DFT results

We ran r2SCAN+U on a randomly mixed alloy of YV0.625Al0.375O3 [Pnma] and found that its mean nearest neighbour distances (V–O) is 2.01 Å and its mean nearest neighbour distances (Al–O) is 1.93 Å.